Calculated properties

crystal  symmetry  method  first-shell Bi bond distance (max.) [Å]
Bi  Pnma  GGA-PBEsol  3.236